{"compound": "Rb₄H₄Te₂O₁₀·10H₂O", "space_group": "P1̄", "system": "valence-band holes", "method": "HSE06 + spin-orbit coupling", "remark": "The holes are so heavy that they may hop rather than move in bands, which the calculation assumes", "thermopower S with 1e+18 carriers/cm³ at 900 K [uV/K]": 826, "thermopower S with 1e+19 carriers/cm³ at 900 K [uV/K]": 628, "thermopower S with 1e+20 carriers/cm³ at 900 K [uV/K]": 430, "thermopower S with 1e+21 carriers/cm³ at 900 K [uV/K]": 231}